Formula  Space group  Functional  ΔEf(RPA) − ΔEf(DFT) [eV atom⁻¹]
Ru2CaGeN  Cmcm  derived from VASP (r²SCAN) and from the RPA on formation and cohesion (on r²SCAN's orbitals)  0.15